First-principles data

1. tetragonal CaCu4Al8(101) slab in I4/mmm, tetragonal, top layer Al, then CaCu2Al2: DFT (r2SCAN) work function φ 4.03 eV
2. Na2TlSb in Fm-3m: r2SCAN+rVV10 Na–Sb nearest-neighbor distance 3.24 Å, Na–Tl nearest-neighbor distance 3.24 Å
3. orthorhombic ordered PtGe0.5Si0.5 in Pmn21, orthorhombic: DFT (r2SCAN) formation enthalpy -0.58 eV per atom
4. trigonal CaMn2O8 in P-3m1, trigonal: DFT (LDA) (remark: doubtful: it includes the strain energy of another functional's geometry) formation enthalpy -1.87 eV per atom
5. tetragonal BaPt2Cd4 in P42/mnm, tetragonal: DFT (r2SCAN) electronic density of states at the Fermi level N(E_F) 0.33 per eV per atom
6. monoclinic Ba(N3)Cl(001) slab in P21/m, monoclinic: DFT (r2SCAN) specific surface energy 0.19 J/m²
7. perovskite rubidium calcium hydride, (001) biaxial strain, ε = +2.4%: G0W0+BSE E_B of the lowest-lying direct exciton 0.697 eV, optical gap (lowest bright exciton) 5.097 eV, index of refraction at 589 nm (excitons included) 1.815
8. Hf2N2Se in P63/mmc: DFT (LDA) formation enthalpy -2.17 eV per atom